With HSE06, we obtain for LuZrGe (P4/nmm, tetragonal) a volume of the conventional unit cell (Z = 2) of 134.3 Å³. With r2SCAN+rVV10, we obtain for Sc3InS6 (R3, rhombohedral) a volume of the conventional unit cell (hexagonal axes) of 637.8 Å³, a number of atoms in the cell of 30 and a volume per atom of 21.26 Å³. With PBEsol, we obtain for WMoB4 (R-3m, rhombohedral) a volume of the conventional unit cell (hexagonal axes) of 324.9 Å³ and a number of atoms in the cell of 36. Calculations on Al2Ir (P4/mmm, tetragonal) with r2SCAN yield a volume of the conventional unit cell of 50.77 Å³ and a number of atoms in the cell of 3. With r2SCAN+rVV10, we obtain for CsSmS2 (R-3m, rhombohedral) a volume of the conventional unit cell (hexagonal axes, Z = 3) of 360.2 Å³. Calculations on Cd3HgTe4 (P3m1, trigonal) with HSE06 yield a volume of the conventional unit cell of 283.0 Å³ and a number of formula units Z of 1. Calculations on delafossite AgAlO2 (R-3m, rhombohedral) with PBE yield a volume of the conventional unit cell (hexagonal axes, 12 atoms) of 136.7 Å³. With PBEsol, we obtain for YCoAl (Pnma) a volume of the conventional unit cell of 206.9 Å³, a number of atoms in the cell of 12 and a volume per atom of 17.24 Å³. Calculations on HfNbWC2 (R3m, rhombohedral) with HSEsol yield a volume of the conventional unit cell (hexagonal axes) of 189.8 Å³, a number of formula units Z of 3 and a volume per atom of 12.66 Å³. Calculations on HfMo2S8 (C2/m, monoclinic) with rev-vdW-DF2 yield a volume of the conventional unit cell (22 atoms) of 486.7 Å³ and a volume per atom of 22.12 Å³. With r2SCAN, we obtain for AlB2-type ScB2 (P6/mmm) a volume of the conventional unit cell of 30.15 Å³ and a number of formula units Z of 1. With r2SCAN, we obtain for GaTi5S8 (Cm, monoclinic) a volume of the conventional unit cell (28 atoms) of 527.2 Å³. With r2SCAN+rVV10, we obtain for Rb4La3PaTe8 (R-3m) a volume of the conventional unit cell (hexagonal axes, Z = 3) of 1913 Å³ and a volume per atom of 39.85 Å³. Calculations on NaHg2Br (Cmcm, orthorhombic) with r2SCAN+rVV10 yield a volume of the conventional unit cell of 430.7 Å³ and a number of atoms in the cell of 16. With r2SCAN, we obtain for Y2SnN (P6_3/mmc, hexagonal) a volume of the conventional unit cell (8 atoms) of 166.3 Å³ and a volume per atom of 20.79 Å³. Calculations on 2H-GaSb with PW91 yield a volume of the conventional unit cell (4 atoms) of 121.2 Å³ and a volume per atom of 30.29 Å³. Calculations on Y2TiNbGe2 (P-4m2, tetragonal) with HISS yield a volume of the conventional unit cell of 125.7 Å³ and a number of formula units Z of 1. With r2SCAN, we obtain for Ba2Ni2CuN2 (Cmce) a volume of the conventional unit cell of 551.0 Å³ and a number of formula units Z of 4. With LAK, we obtain for HfZrO4 (R-3m) a volume of the conventional unit cell (hexagonal axes) of 199.2 Å³ and a number of atoms in the cell of 18. With r2SCAN, we obtain for Y3NiRu2 (P4/mmm) a volume of the conventional unit cell (Z = 1) of 116.4 Å³. With HSE06, we obtain for SrLaMgTaO6 (Pc, monoclinic) a volume of the conventional unit cell (Z = 2) of 253.8 Å³. Calculations on SrSn3Se4 (Cmmm) with CAM-B3LYP yield a volume of the conventional unit cell of 467.6 Å³ and a number of atoms in the cell of 16. With PET-MAD-S 1.6 (machine-learned potential), we obtain for Hf3Zr2N5 (C2/m) a volume of the conventional unit cell of 237.0 Å³, a number of formula units Z of 2 and a volume per atom of 11.85 Å³. With HSE06, we obtain for YRuCoB2 (I-4m2, tetragonal) a volume of the conventional unit cell of 131.4 Å³ and a number of formula units Z of 2.